DFT results

1. cubic GaSe (space group Fm-3m, No. 225): PET-OMat-S (machine-learned potential) conventional cell volume 170.5 Å³, number of formula units Z 4
2. cubic KSr7Al4Nb4O24 (space group P-43m, No. 215): r²SCAN volume of the conventional unit cell 472.8 Å³, number of atoms in the cell 40
3. cubic TiFe2Pb (space group Fm-3m, No. 225): r²SCAN cell volume V (Z = 4) 225.5 Å³
4. NbP (space group Fm-3m): revPBE unit-cell volume (8 atoms) 131.7 Å³, volume per atom 16.47 Å³
5. hexagonal Nb2SiC (space group P6_3/mmc, No. 194): GGA-PBEsol conventional cell volume (8 atoms) 108.9 Å³
6. monoclinic Ca3Mg5F16 (space group P2/c, No. 13): r2SCAN+rVV10 cell volume V 559.2 Å³, number of atoms in the cell 48, volume per atom 11.65 Å³
7. tetragonal LaFe12 (space group I4/mmm, No. 139): GGA-PBEsol volume of the unit cell (Z = 2) 323.4 Å³
8. rhombohedral LaPd2Al (space group R-3m, No. 166): PET-OMat-S (machine-learned potential) cell volume (hexagonal axes) 253.0 Å³, number of formula units Z 3
9. cubic CoIn2O4 (space group Fd-3m, No. 227): r2SCAN+U volume of the conventional unit cell 716.8 Å³, number of atoms in the cell 56
10. rhombohedral Sc2Rh4ZnSn (space group R-3m, No. 166): r²SCAN volume of the conventional unit cell (hexagonal axes, Z = 3) 373.0 Å³
11. rhombohedral Ag2Cr3SbS8 (space group R-3m, No. 166): r²SCAN volume of the unit cell (hexagonal axes) 824.0 Å³, number of atoms in the cell 42
12. tetragonal BaAcCoNiC4 (space group P4_1, No. 76): r2SCAN+rVV10 unit cell volume (32 atoms) 475.2 Å³
13. BaEr2CuO5 (space group Pnma): HSE06+D3 conventional cell volume 464.0 Å³, number of atoms in the cell 36
14. Tc3Pt4B5 (space group P-6m2): r²SCAN unit cell volume (12 atoms) 137.0 Å³, volume per atom 11.42 Å³
15. tetragonal MnFe2Pd (space group P4/mmm, No. 123): r²SCAN unit cell volume 107.4 Å³, number of formula units Z 2
16. trigonal Tl4As2O7 (space group P-3m1, No. 164): r2SCAN+rVV10 volume of the conventional unit cell (13 atoms) 227.5 Å³
17. cubic MnPtAs (space group F-43m, No. 216): GGA-PBEsol conventional cell volume (Z = 4) 207.9 Å³, volume per atom 17.33 Å³
18. monoclinic Nb2Se (space group C2/m, No. 12): r²SCAN unit cell volume 738.4 Å³, number of formula units Z 12, volume per atom 20.51 Å³
19. cubic MoSTe (space group F-43m, No. 216): GGA-PBE volume of the conventional unit cell 1101 Å³, number of formula units Z 16
20. monoclinic Zr2Te3 (space group C2/m, No. 12): r2SCAN+rVV10 volume of the conventional unit cell (20 atoms) 562.6 Å³
21. orthorhombic InAl3P4 (space group Pmm2, No. 25): PET-OMAD-S+D3(BJ) (machine-learned potential) unit cell volume 168.1 Å³, number of formula units Z 1, volume per atom 21.01 Å³
22. triclinic PbSc7In7GeF48 (space group P1, No. 1): r2SCAN0 unit cell volume (Z = 1) 992.6 Å³, volume per atom 15.51 Å³
23. orthorhombic Cr2Co4P3 (space group Pnma, No. 62): r²SCAN volume of the conventional unit cell 404.3 Å³, number of formula units Z 4
24. trigonal Pb3Mg5S8 (space group P3m1, No. 156): r²SCAN cell volume 425.5 Å³, number of atoms in the cell 16